Simulation summary

| formula | symmetry | functional | result |
|---|---|---|---|
| Ca3LaRh4Sn8 | Cm | HSE | unit cell volume (Z = 2) 715.1 Å³; volume per atom 22.35 Å³ |
| Zn8Se7Te | R3m, No. 160 | PET-OMat-S (machine-learned potential) | unit cell volume (hexagonal axes, 48 atoms) 1169 Å³ |
| Ba3P3O10Cl | Pca21, No. 29 | r²SCAN+D4 | unit cell volume (68 atoms) 1121 Å³ |
| Pt4Ge | P4/nbm, No. 125 | r²SCAN | unit cell volume (Z = 2) 159.6 Å³ |
| HgZnTe2 | P63mc, No. 186 | WC | unit cell volume (8 atoms) 248.9 Å³ |
| BaPtCu | P-6m2 | r²SCAN | unit cell volume 74.04 Å³; number of atoms in the cell 3 |
| Ta2Al | P-62m, No. 189 | r²SCAN+rVV10 | unit cell volume 103.6 Å³; number of atoms in the cell 6; volume per atom 17.27 Å³ |
| antiperovskite Ni3InN | - | GGA-PBE | unit cell volume 58.30 Å³; number of formula units Z 1 |